Crystal  Symmetry  System  Method  Remark  Result
Ba3Cd2Sc2As2O5  I4/mmm  (101) surface  r²SCAN  -  surface energy per unit area 0.85 J/m2
C5H7BClNO2  Pc  -  r2SCAN+rVV10  -  C 2p orbital occupancy per atom 2.8; centroid of the occupied C 2p PDOS (E_VBM = 0) -4.36 eV; H 1s orbital occupancy per atom 0.6; centroid of the occupied H 1s PDOS (E_VBM = 0) -5.78 eV; B 2p orbital occupancy per atom 1.3; centroid of the occupied B 2p PDOS (E_VBM = 0) -4.36 eV
Mg3Y4Ga  P4/mmm  -  PBEsol  -  heat of formation -0.24 eV/atom
Na2AuAs  Cmcm  -  HSE06+SOC  -  intrinsic σ/τ at 600 K 0.014 ×10¹⁸ per Ω m s; intrinsic σ/τ at 900 K 0.23 ×10¹⁸ per Ω m s
Y3CoO6  Cmc21  (100) facet, terminated by half a layer of O, with Y, half a layer of O and YCoO2 beneath  r2SCAN+U  -  surface energy per unit area 1.48 J/m2
FrCsAgGaF6  F-43m  -  r2SCAN+D3(BJ)-ATM  -  conduction-band effective mass 0.44 mₑ
ScCoRu2C  P4/mmm  -  r²SCAN  -  11 component of the elastic stiffness tensor in Voigt notation 459 GPa; 12 component of the elastic stiffness tensor in Voigt notation 132 GPa; 13 component of the elastic stiffness tensor in Voigt notation 111 GPa; 33 component of the elastic stiffness tensor in Voigt notation 390 GPa; 44 component of the elastic stiffness tensor in Voigt notation 97.4 GPa; 66 component of the elastic stiffness tensor in Voigt notation 132 GPa
NaBa2LaPt2Zn2C12  P-3m1  -  r2SCAN+rVV10  -  heat of formation -0.31 eV/atom
SrPtCuAl5  Imm2  -  r²SCAN  metallic, and in good metals electrons carry most of the heat  bulk/shear modulus ratio 1.49; longitudinal elastic wave velocity (v_l) 5.52 km/s; transverse wave speed c_T 3.29 km/s; Debye-averaged speed of sound 3.64 km/s; Debye characteristic temperature 410 K; lower limit of lattice thermal conductivity 0.97 W/(m·K)
BaMgPdSn2  I-4m2  -  r²SCAN  -  atomic volume 26.6 Å3/atom
Zr6MnBi2  P-62m  -  r²SCAN  -  ρ × λ (worst axis) 115 ×10⁻¹⁶ Ω m²
2H-aluminum nitride  -  complex of a substitutional Be impurity at the Al site and a substitutional Ca impurity at the Al site  HSE06  the host may rearrange around Be_Al–Ca_Al(+1)  total spin moment for q = +1 1 μ_B
HfV2Ta6C6  Immm  -2.4% biaxial strain in the (010) plane  PBEsol  -  energy relative to the unstrained structure 23.65 meV/atom; mean in-plane stress σ_∥ (positive = tensile) -13.40 GPa
CaV2O2F8  C2/m  -  r2SCAN+rVV10  -  distance to the convex hull 0.0 meV/atom; E_coh 5.16 eV/atom; crystallographic density D_x 3.09 g/cm^3
Y2RuZn  P4/mmm  Mössbauer signal from 99Ru nuclei  r²SCAN  -  Ru isomer shift relative to Ru metal -0.10 mm/s; Ru quadrupole interaction eQV_zz 0.28 mm/s; V_zz(Ru) 3.55 ×10²¹ V/m²; Ru quadrupolar asymmetry parameter η_Q 0.00
PbSi5C2  Amm2  -  rSCAN  -  heat of formation 0.47 eV/atom
spinel ZnSc2O4  -  -  HSE06+BSE  -  refractive index at 589 nm including excitonic effects 2.128
BaTeS2  Imm2  electron carriers  HSE06+SOC  -  maximum S²σ/τ at 300 K 8.6 ×10¹⁰ W/(m K² s); maximum S²σ/τ at 600 K 26 ×10¹⁰ W/(m K² s); maximum S²σ/τ at 900 K 42 ×10¹⁰ W/(m K² s)
C17H8AgF3N2O3S  P-1  -  r2SCAN+rVV10  -  N 2p orbital occupancy per atom 3.6; centroid of the occupied N 2p PDOS (E_VBM = 0) -4.55 eV; H 1s orbital occupancy per atom 0.7; centroid of the occupied H 1s PDOS (E_VBM = 0) -5.94 eV; S 3p orbital occupancy per atom 1.4; centroid of the occupied S 3p PDOS (E_VBM = 0) -6.69 eV
Rb3KMg2H8  P-3m1  -  r²SCAN  -  average Bader volume of Rb 30.9 Å³; average Bader volume of K 21.2 Å³; average Bader volume of Mg 7.3 Å³; average Bader volume of H 19.5 Å³
thortveitite-type manganese(II) pyrophosphate  C2/m  (11-1) facet, terminated by half a layer of O, with O and Mn beneath  r2SCAN+U  -  occupied surface-state energy relative to the VBM 0.74 eV; E_CBM − E_SS (lowest unoccupied surface state) 0.16 eV; average surface stress (f_xx + f_yy)/2 (positive in tension) 0.5 N/m
K5EuTaP4  Cc  -  r2SCAN+rVV10  -  fully spin-polarised energy range at the top of the valence band 1.18 eV; opposite-spin CBM relative to the overall CBM 0.03 eV
a-Ge41As20Te31Se8 (at.%)  -  -  r2SCAN+rVV10  a learned potential made the glass  harmonic phonon specific heat at 100 K 0.200 J/g·K; harmonic phonon specific heat at 150 K 0.235 J/g·K; harmonic phonon specific heat at 200 K 0.251 J/g·K; harmonic phonon specific heat at 250 K 0.259 J/g·K; harmonic phonon specific heat at 300 K 0.264 J/g·K; harmonic phonon specific heat at 400 K 0.269 J/g·K
MoFe3  Fm-3m  -  r²SCAN  -  mean Bader effective charge Q_B of Mo 0.29 e; mean Bader effective charge Q_B of Fe -0.10 e
Ag2TeI6  P-31m  ultrathin sheet, 1-layer slab  PBEsol+D3  -  surface EA 4.28 eV
Sr3AuZn  Pmmn  -  r²SCAN  -  lightness (L*) 83; CIE 1976 a* coordinate 0.00; CIELAB b* 18; C* 18
CuGaSnS4  I-4  -  r²SCAN  -  modulus of elasticity in shear 26 GPa; E-modulus 65 GPa
K2SeS3  P21/c  -  r2SCAN+rVV10  -  V_zz(Se) -28.3 ×10²¹ V/m²; Se quadrupolar asymmetry parameter η_Q 0.09
Ni2AuGe4  R-3m  -  r²SCAN  -  volume-specific absorption cross-section σ_abs/V of a small sphere in H₂O (400–700 nm) 11 μm²/μm³; volume-specific absorption cross-section σ_abs/V of a small sphere in H₂O (700–1350 nm) 4.1 μm²/μm³
Fe3Pd3Ni2  Pmmm  -  SevenNet-0 (machine-learned potential)  -  G_H 34.25 GPa; E_VRH 93.59 GPa; polycrystalline Poisson's ratio ν (Hill average) 0.366; speed of sound (longitudinal, polycrystalline) 4.101 km/s; transverse elastic wave velocity in the polycrystal 1.885 km/s; Debye temperature from elastic constants 268.9 K
β-silicon nitride  -  complex of a substitutional B impurity at the Si site and a Si-on-N antisite defect  HSE06  B_Si–Si_N(0) can rearrange into a lower defect; B_Si–Si_N(-2) can rearrange into a lower defect; B_Si–Si_N can rearrange into a lower defect  (0/−2) transition level above the valence band 3.99 eV; (0/−2) transition level below the conduction band 1.78 eV
LiCrW2O8  C2/c  -  r2SCAN+U  -  square root of the per-axis mean-square displacement (MSD) of Li at 298 K 0.134 Å; square root of the per-axis mean-square displacement (MSD) of Cr at 298 K 0.059 Å; square root of the per-axis mean-square displacement (MSD) of W at 298 K 0.058 Å; square root of the per-axis mean-square displacement (MSD) of O at 298 K 0.075 Å